At the r2SCAN + SOC level, monoclinic Sr2Ag2ZrS5 (C2/m) (remark: The undoped crystal's own electrons and holes change the coefficient by 10 μV/K or more up to 10¹⁸ per cm³ at 600 K and up to 10¹⁹ at 900 K, and the second set's often at heavier doping and lower temperature too. Those values, of which some even have their sign reversed, hang on the gap, and on giving electrons and holes the same relaxation time. r2SCAN usually makes a gap too narrow. HSE06 gives these bands a gap of 1.16 eV) shows a 300 K intrinsic carrier concentration of 1.4e+14 cm^-3, a 600 K intrinsic carrier concentration of 1.7e+17 cm^-3 and a 900 K intrinsic carrier concentration of 2.5e+18 cm^-3. According to r2SCAN+rVV10, orthorhombic ZnGa2 (Fddd) has a density of 6.83 g/cm³, a ΔE vs. competing phases of 86 meV/atom, an atomization energy per atom of 2.50 eV atom⁻¹ and a DOS at EF of 0.30 per eV per atom.